Q: What does r2SCAN+rVV10 shifted to the HSE06 gap give for SrAl2Te4 (space group I422)?
A: The RI (long-wavelength limit) is 2.60, the high-frequency dielectric constant is 6.77, the real part of the complex refractive index at 589 nm is 2.82, the Δn(λ → ∞) is 0.198, the birefringence at 589 nm is 0.259 and the direct absorption edge (α = 1 μm⁻¹) is 3.10 eV.

Task: estimate the r2SCAN meta-GGA result for Pd8AuSn6 (space group R-3).
Answer: interband contribution to ε_2 at 3 eV 8.5 and interband contribution to ε_2 at 5 eV 6.3

Q: What does r2SCAN+rVV10 and r2SCAN give for antiperovskite Sr3GeO (space group Pnma)?
A: The average LO phonon energy is 25 meV.

Task: estimate the r2SCAN+U+rVV10 result for RbMnAsCl6 (space group P312).
Answer: Curie–Weiss θ -2.0 K

Q: What does r2SCAN meta-GGA give for Ti2CrIr (space group P4/mmm)?
A: The average Bader volume of Ti is 9.8 Å^3, the average Bader volume of Cr is 16.2 Å^3 and the average Bader volume of Ir is 21.8 Å^3.

Task: estimate the r2SCAN+rVV10 result for orthorhombic InS(101) grown on monoclinic BaBiO3(001).
Answer: interfacial work of separation 1.27 J m⁻², minimum interfacial distance 2.04 Å and interface dipole (ID) 1.62 eV

Q: What does r2SCAN meta-GGA give for ScNi2Sn (space group P6_3/mmc)?
A: The calculated band gap including spin-orbit coupling is 0.00 eV.

Task: estimate the r2SCAN+rVV10 result for ZrNbTe3 (space group C2/m).
Answer: stiffness coefficient c46 2.3 GPa

Q: What does r2SCAN meta-GGA give for AgCuHgSiTe4 (space group I-4)?
A: The crystallographic density D_x is 6.360 g/cm³, the mean NN distance is 2.621 Å, the lattice parameter a is 6.278 Å, the cell parameter along the c axis is 12.06 Å and the mean distance d_avg of the 4 nearest atoms from the Hg site is 2.881 Å.

Task: estimate the r2SCAN+rVV10 result for KLiHg2Cl6 (space group R-3).
Answer: energy above the ground-state hull 41 meV per atom, cohesive energy 2.56 eV per atom, crystallographic density D_x 3.94 g/cm³ and formation energy per atom including spin-orbit coupling -1.359 eV per atom

Task: estimate the r2SCAN+U result for Na3ScMo2O6 (space group C2/m).
Answer: energy offset ΔE to the next same-spin valence band 0.08 eV

Task: estimate the HSE06+D3 result for diindium pentatelluride (space group Cc).
Answer: E_form -0.26 eV per atom
Experimentally, In2Te5 (phase not stated) has a formation enthalpy of -175.3 kJ/mol, or -0.2596 eV/atom (298.15 K).

Task: estimate the r2SCAN meta-GGA result for NbCrAlC (space group P6_3mc).
Answer: electric field gradient V_zz at Nb 5.19 ×10²¹ V/m², asymmetry parameter of the electric field gradient at Nb 0.18, Nb quadrupolar coupling magnitude 40.2 MHz, highest ν_NQR(Nb) 6.68 MHz, electric field gradient V_zz at Cr 1.71 ×10²¹ V/m² and asymmetry parameter of the electric field gradient at Cr 0.39

Q: What does DFT-LDA give for BeAl2SiN4 (space group I-42m)?
A: The CBM effective mass is 0.37 m_e.

Task: estimate the Boltzmann equation in the hybrid HSE06 result for InGa3O6 (space group Cm).
Answer: ratio of coherences' conductivity κ_C to total lattice thermal conductivity at room temperature (Boltzmann equation, HSE06) 14.49 %, highest-to-lowest directional ratio of lattice thermal conductivity κ_l at room temperature obtained by solving the BTE with HSE06 2.31, phonon thermal conductivity κ_ph in the direction where it is lowest, from the Boltzmann equation with HSE06 at room temperature 1.86 W/m·K, average fractional linewidth Γ/ω at room temperature from the HSE06 phonon BTE 3.82 % and average lattice thermal conductivity at room temperature (HSE06) 3 W/m·K

Q: What does r2SCAN meta-GGA give for the (013) surface of HfVTc (space group Imma)?
A: The electron work function is 3.86 eV.

Q: What does r2SCAN meta-GGA give for LaRu2SiAs (space group I4mm)?
A: The La 5d projected DOS at the Fermi level (states/eV per La atom) is 0.65, the La 4f projected DOS at the Fermi level (states/eV per La atom) is 0.082, the Ru 4d projected DOS at the Fermi level (states/eV per Ru atom) is 0.46, the Si 3p projected DOS at the Fermi level (states/eV per Si atom) is 0.15, the As 4s projected DOS at the Fermi level (states/eV per As atom) is 0.018 and the As 4p projected DOS at the Fermi level (states/eV per As atom) is 0.19.

Task: estimate the r2SCAN meta-GGA result for Hf2ZrAl2 (space group P4/mbm).
Answer: ⟨ε_2^inter⟩ (800–2500 nm) 24

Q: What does r2SCAN+rVV10 give for Ba3Sr3As2P4 (space group P-62m)?
A: The stiffness coefficient c11 is 71.0 GPa, the stiffness coefficient c12 is 30.6 GPa, the stiffness coefficient c13 is 28.8 GPa, the stiffness coefficient c33 is 77.0 GPa and the stiffness coefficient c44 is 29.6 GPa.

Q: What does r2SCAN meta-GGA give for 2-MnP4 (space group P-1)?
A: The stiffness coefficient c24 is -3.9 GPa, the stiffness coefficient c25 is 15.4 GPa, the stiffness coefficient c26 is 3.9 GPa, the stiffness coefficient c34 is -14.6 GPa, the stiffness coefficient c35 is -19.9 GPa and the stiffness coefficient c36 is -4.3 GPa.

Task: estimate the r2SCAN+rVV10 result for P21/c La2Si2O7(011) on R3c BiAlO3(11-20).
Answer: minimum interfacial distance 2.11 Å

Q: What does DFT (PBEsol) give for La2MnO4 (space group I4/mmm) (remark: not the ground state)?
A: The D(E) averaged from about 0.2 eV below to about 0.2 eV above E_F is 0.404 states/eV per atom, the degree of spin polarisation around E_F is -61.15 %, the Voigt–Reuss–Hill shear modulus is 58.72 GPa, the polycrystalline Young's modulus (Hill) is 152.3 GPa, the single-crystal elastic constant C11 is 201.8 GPa and the single-crystal elastic constant C12 is 68.58 GPa.

Q: What does r2SCAN meta-GGA give for Y3Rh4Ge4 (space group Immm)?
A: The ω_p is 3.11 eV, the root mean square (RMS) electron velocity on the Fermi surface is 3.73 ×10⁵ m/s, the ρλ is 20.1 ×10⁻¹⁶ Ω m², the minimum unscreened plasma frequency is 2.26 eV, the maximum Drude plasma frequency is 4.04 eV and the resistivity–mean free path product along the best axis is 11.6 ×10⁻¹⁶ Ω m².

Task: estimate the r2SCAN+rVV10 result for neutral V_S in barium disulfide (space group C2/c) (S-rich limit).
Answer: E_f (unrelaxed) 1.39 eV and change in net magnetic moment 0.0 Bohr magnetons